Compound & Symmetry & Theory & Volume of the conventional unit cell [Å³] & Number of atoms in the cell & Volume per atom [Å³] \\
\hline
Bi$_2$O$_2$Se & I4/mmm, tetragonal & PET-OMat-S (machine-learned potential) & 190.7 & 10 & 19.07 \\